Compound, Space group, Theory, Result
Cs2SBr3I3, "R3m, No. 160", DFT-PBE, unit cell volume (hexagonal axes) 1113 Å³; number of atoms in the cell 27
ordered W0.75Mo0.25O2, "P1, No. 1", DFT-r2SCAN, unit cell volume (12 atoms) 132.7 Å³
sodium zinc oxide Na2ZnO2, "Ibam, No. 72", DFT-PBE, unit cell volume 276.2 Å³; number of atoms in the cell 20; volume per atom 13.81 Å³
ordered Ta0.5Nb0.5P, "Cm, No. 8", PET-OMat-S (machine-learned potential), unit cell volume 514.0 Å³; number of atoms in the cell 32; volume per atom 16.06 Å³